| Formula | Space group | System | Method | Remark | Longest Ni bond length in the first coordination shell [Å] | Volume change [%] |
|---|---|---|---|---|---|---|
| Na2AlNiO4 | P2/m, monoclinic | 4 GPa | r2SCAN meta-GGA | not the ground state | 2.006 | -2.591 |